| Crystal | Symmetry | Method | Remark | Result |
|---|---|---|---|---|
| BaBiSb | P21/m | r²SCAN+rVV10 | - | C11 57.2 GPa; C12 28.8 GPa; C13 25.7 GPa; C22 62.0 GPa; C23 17.9 GPa; C33 38.7 GPa |
| a-In0.82W0.18O1.77 | - | r²SCAN+rVV10 | a learned potential made the glass; this method failed its lab check; its conductivities tend to be low | 100 K thermal conductivity by the Allen-Feldman (AF) method 0.418 W/mK; 150 K thermal conductivity by the Allen-Feldman (AF) method 0.542 W/mK; 200 K thermal conductivity by the Allen-Feldman (AF) method 0.627 W/mK; 250 K thermal conductivity by the Allen-Feldman (AF) method 0.686 W/mK; 400 K thermal conductivity by the Allen-Feldman (AF) method 0.778 W/mK; 500 K thermal conductivity by the Allen-Feldman (AF) method 0.805 W/mK |